DFT results

[DFT-r2SCAN] BiAsO3 in Pna21: volume of the conventional unit cell (Z = 4) = 342.0 Å³
[PET-MAD-S 1.6 (machine-learned potential)] LuAuGe in #186: unit cell volume = 118.2 Å³, number of atoms in the cell = 6
[DFT-PBEsol] Y2RuNiGe4 in #38: cell volume V (16 atoms) = 288.9 Å³
[HSE06+D3] InGa3O6 in R3m: unit cell volume (hexagonal axes, 30 atoms) = 319.2 Å³